Computed values

1. tetragonal Co2NiAl [I-4m2]: DFT (r2SCAN) density of electronic states at εF 0.74 per eV per atom
2. monoclinic NaErO2 [C2/c]: hybrid DFT (HSE06) (remark: 4f levels left out) calculated electronic band gap 5.87 eV
3. Na2PbSnCl6 [R3]: vdW-DF2 (remark: doubtful) conduction-band effective mass 1.48 m0
4. orthorhombic MnTiO4 [Cccm]: r²SCAN+U m*h,∥c 1.4 m0, hole effective mass along [100] 1.7 m0, hole mass along the b-axis 19 m0